DFT results

| Compound | Space group | Functional | Remark | Result |
|---|---|---|---|---|
| orthorhombic VIBr | Imma, no. 74 | r2SCAN+U | - | total magnetic moment 0.00 μB per formula unit |
| cubic Ta2MoCo | Fm-3m, no. 225 | PW91 | - | magnetic moment 0.94 μB/formula unit |
| monoclinic Co8SnGe | C2/m, no. 12 | r2SCAN | another spin order may be lower | total spin moment 13.06 μB/formula unit |
| orthorhombic Nb2VCu | Ama2, no. 40 | PBEsol | another spin order may be lower | net magnetic moment per formula unit 0.66 μB |
| monoclinic PtMnTe4 | P2/m, no. 10 | LDA | not the ground state | magnetic moment 2.83 μB/formula unit |
| tetragonal TlOsO4 | I4_1/a, no. 88 | r2SCAN | - | net magnetic moment per formula unit 0.00 μB |
| monoclinic Ba2Ni3F10 | C2/m, no. 12 | r2SCAN+U | - | net moment per formula unit 0.00 μB |
| LiCuIn2S4 | I-4 | HSE06 | - | magnetic moment per formula unit 0.00 μB |